Mn2Al5Cd7 (C2) was studied in DFT-PBEsol (remark: another spin order may be lower), where its total magnetic moment per formula unit equals 3.49 μB.

GeO12V5 (Cmmm) was studied in DFT (r2SCAN), where its total magnetic moment per formula unit equals 0.00 μB.

Within DFT (LDA), the manganese iron germanide MnFe2Ge3 (Cmmm) (remark: other calculations of this phase find no net moment) is found to have a total magnetic moment per formula unit of 4.12 μB.

Within DFT (r2SCAN), the lanthanum tungsten nitride LaW2N3 (P2/m) is found to have a total magnetic moment per formula unit of 0.00 μB.

Within DFT (r2SCAN), the rubidium sodium plutonium oxide Rb4NaPu3O8 (R-3m) is found to have a total magnetic moment per formula unit of 13.00 μB.

Fe4N3NaO2 (Cmc2_1) was studied in DFT (r2SCAN), where its total magnetic moment per formula unit equals 0.00 μB.

the cobalt zinc oxide CoZnO2 (P3m1) was studied in DFT-PBE (remark: not the ground state), where its total magnetic moment per formula unit equals 3.01 μB.

Zr2CoSi2 (C2/m) was studied in DFT (r2SCAN), where its total magnetic moment per formula unit equals 0.00 μB.

AsCuSeTe (P2_1/m) was studied in DFT (r2SCAN), where its total magnetic moment per formula unit equals 0.00 μB.

Ta2Ir5Mn (Amm2) was studied in rSCAN (remark: another spin order may be lower), where its total magnetic moment per formula unit equals 3.32 μB.

the lead indium uranium chloride PbIn2UCl8 (P2/m) was studied in r2SCAN+rVV10, where its total magnetic moment per formula unit equals 2.00 μB.

Within DFT (r2SCAN), Ca2Sn (Pnma) is found to have a total magnetic moment per formula unit of 0.00 μB.

intermetallic SrGa2Sn3 (Cmcm) was studied in DFT (r2SCAN), where its total magnetic moment per formula unit equals 0.00 μB.

intermetallic WAl5 (R-3c) was studied in DFT (r2SCAN), where its total magnetic moment per formula unit equals 0.00 μB.

Within DFT (r2SCAN), Ag2Zn2O5 (P1) is found to have a total magnetic moment per formula unit of 0.00 μB.

Hf2PbH2 (P-3m1) was studied in rev-vdW-DF2, where its total magnetic moment per formula unit equals 0.00 μB.

Within r2SCAN+rVV10, Ag2NaSbTe4 (P4/mmm) is found to have a total magnetic moment per formula unit of 0.00 μB.

Within r2SCAN+rVV10, the calcium telluride CaTe3 (Im-3m) is found to have a total magnetic moment per formula unit of 0.00 μB.

Within rVV10, Cl2MoSb2W (P-6m2) (remark: another spin order may be lower) is found to have a total magnetic moment per formula unit of 0.53 μB.

Within DFT-PBE, LuCrO3 (R-3c) is found to have a total magnetic moment per formula unit of 0.00 μB.

Within DFT (r2SCAN), Ge2Na2O7Sn (C2/c) is found to have a total magnetic moment per formula unit of 0.00 μB.

Within HSE06+D3, the silver gallium bromide AgGaBr4 (P-42c) is found to have a total magnetic moment per formula unit of 0.00 μB.

Within DFT (r2SCAN), the bismuth nickel palladium telluride Bi5NiPd10Te7 (Cm) is found to have a total magnetic moment per formula unit of 0.00 μB.

Within DFT (r2SCAN), intermetallic Sr4Zn (Cmcm) is found to have a total magnetic moment per formula unit of 0.00 μB.